First-principles data

compound & space group & case & theory & E$_{b}$ of one added O atom [eV] & ΔV$_{rel}$(O_i) [Å^3] & M$_{tot}$(host cell + one O atom) − M$_{tot}$(host cell) [Bohr magnetons] \\
\hline
Ti$_{3}$Os$_{5}$Ge$_{2}$ & I4/m & oxygen interstitial defect & DFT (r2SCAN) & 0.37 & 9.9 & 0.00 \\